{"formula": "Hf1 Si1 Ta1", "sg": "Ima2, no. 46", "xc": "SevenNet-l3i5 (machine-learned potential)", "unit cell volume [Å³]": 209.3, "number of formula units Z": 4, "volume per atom [Å³]": 17.44}
{"formula": "Mg1 Sc1 Zr1", "sg": "I4mm, no. 107", "xc": "LAK", "unit cell volume (Z = 2) [Å³]": 145.0}
{"formula": "KScPb2O6", "sg": "Amm2", "xc": "DFT-PBEsol", "unit cell volume (Z = 2) [Å³]": 305.2}
{"formula": "Cu4 Mn5 Ni1", "sg": "P3m1, no. 156", "xc": "DFT-PBEsol", "remark": "not the ground state", "unit cell volume [Å³]": 109.1, "number of atoms in the cell": 10}
{"formula": "As2 Ga3 Sb1", "sg": "C222, no. 21", "xc": "DFT-PBEsol", "unit cell volume [Å³]": 589.6, "number of formula units Z": 4, "volume per atom [Å³]": 24.57}
{"formula": "Ru2Ni2Cu", "sg": "C2/m", "xc": "PET-OMat-S (machine-learned potential)", "unit cell volume (10 atoms) [Å³]": 123.4}
{"formula": "In1 Sr1", "sg": "Fdd2, no. 43", "xc": "DFT (r2SCAN)", "unit cell volume (64 atoms) [Å³]": 2204}
{"formula": "Ca1 Ge1 Mg1", "sg": "P-62m, no. 189", "xc": "DFT (LDA)", "unit cell volume [Å³]": 195.9, "number of atoms in the cell": 9}
{"formula": "Ge1 Ni1 Pd1 Zr1", "sg": "F-43m, no. 216", "xc": "HSEsol", "unit cell volume (16 atoms) [Å³]": 237.6}
{"formula": "Bi2 Ni1 Ru1 Ti2", "sg": "I-42d, no. 122", "xc": "DFT-PBEsol", "unit cell volume [Å³]": 455.2, "number of formula units Z": 4}
{"formula": "Mn7As4", "sg": "P-6m2", "xc": "DFT-PBEsol", "unit cell volume [Å³]": 145.7, "number of formula units Z": 1}
{"formula": "Cr2 O8 Pa1 Tl1", "sg": "C2/m, no. 12", "xc": "DFT (r2SCAN)", "unit cell volume [Å³]": 439.0, "number of atoms in the cell": 24}
{"formula": "Be2 Ca1 Ge2", "sg": "I4/mmm, no. 139", "xc": "r2SCAN+rVV10", "unit cell volume (Z = 2) [Å³]": 158.7, "volume per atom [Å³]": 15.87}
{"formula": "Bi2RuFeO6", "sg": "C2/m", "xc": "DFT-PBEsol", "unit cell volume [Å³]": 243.1, "number of atoms in the cell": 20}
{"formula": "Si4 Ti1 W1", "sg": "F222, no. 22", "xc": "MACE-MPA-0 (machine-learned potential)", "unit cell volume [Å³]": 328.2, "number of formula units Z": 4, "volume per atom [Å³]": 13.68}
{"formula": "ordered NiSb0.5P0.5", "sg": "P-3m1, no. 164", "xc": "r2SCAN+rVV10", "unit cell volume (8 atoms) [Å³]": 123.9, "volume per atom [Å³]": 15.49}
{"formula": "Bi1 Cl4 Se2", "sg": "P-1, no. 2", "xc": "HSE06+D3", "unit cell volume [Å³]": 436.9, "number of formula units Z": 2}
{"formula": "Pd4 Sc3 Sn1", "sg": "P4/mmm, no. 123", "xc": "DFT (r2SCAN)", "unit cell volume [Å³]": 142.0, "number of atoms in the cell": 8, "volume per atom [Å³]": 17.75}
{"formula": "CuPt-ordered GaAlAs2", "xc": "MACE-MPA-0 (machine-learned potential)", "unit cell volume (hexagonal axes) [Å³]": 282.3, "number of formula units Z": 3}
{"formula": "Fe1 Mn1 O4 V1", "sg": "Imma, no. 74", "xc": "r2SCAN+U", "unit cell volume (Z = 4) [Å³]": 306.9}
{"formula": "BaBrI", "sg": "P3m1", "xc": "DFT (LDA)", "unit cell volume [Å³]": 126.6, "number of atoms in the cell": 3, "volume per atom [Å³]": 42.21}
{"formula": "Co4 Ga1 Lu1", "sg": "F-43m, no. 216", "xc": "DFT (r2SCAN)", "unit cell volume (Z = 4) [Å³]": 324.4}
{"formula": "Bi2 O8 Sr3", "sg": "R-3m, no. 166", "xc": "DFT (r2SCAN)", "unit cell volume (hexagonal axes) [Å³]": 658.5, "number of formula units Z": 3}
{"formula": "MgV2O5", "sg": "Cmcm", "xc": "PET-OMat-S (machine-learned potential)", "unit cell volume (32 atoms) [Å³]": 424.6}
{"formula": "F6 Fr1 Np1", "sg": "P-1, no. 2", "xc": "r2SCAN+U", "unit cell volume (8 atoms) [Å³]": 161.1}
{"formula": "Al5 Ga1 P3 Sb3", "sg": "Cm, no. 8", "xc": "PET-OMat-S (machine-learned potential)", "unit cell volume (Z = 2) [Å³]": 608.4}
{"formula": "Ag1 Al4 La1 Mg1", "sg": "P4/mmm, no. 123", "xc": "DFT (LDA)", "unit cell volume (Z = 1) [Å³]": 142.1}
{"formula": "Hf2 O8 Si1 Ti1", "sg": "Pm, no. 6", "xc": "WC", "unit cell volume [Å³]": 129.0, "number of formula units Z": 1}
{"formula": "ordered Ba0.5Sr0.5F2", "sg": "R-3m, no. 166", "xc": "DFT-PBE", "unit cell volume (hexagonal axes, 18 atoms) [Å³]": 335.5, "volume per atom [Å³]": 18.64}
{"formula": "ZrP2", "sg": "P4/nmm", "xc": "DFT (r2SCAN)", "unit cell volume (Z = 2) [Å³]": 101.3}
{"formula": "Ti2SnO6", "sg": "P-421m", "xc": "r2SCANh", "unit cell volume [Å³]": 195.7, "number of atoms in the cell": 18, "volume per atom [Å³]": 10.87}
{"formula": "hexagonal PtSn", "xc": "LAK", "unit cell volume (4 atoms) [Å³]": 84.35}